First-principles data

r2SCAN meta-GGA run on Gd8 O32 Rh1 Ta7 (C2) finished: cell volume = 1212 Å³, number of atoms in the cell = 96
HSE06 hybrid DFT run on Mg6CdO7 (R-3m) finished: cell volume (hexagonal axes, Z = 6) = 824.0 Å³
DFT-LDA run on B1 Ge1 P1 Si1 (Cc) finished: unit cell volume (Z = 4) = 246.9 Å³
r2SCAN+rVV10 run on Cu3 Ga1 (P63/mmc) finished: unit-cell volume = 95.92 Å³, number of formula units Z = 2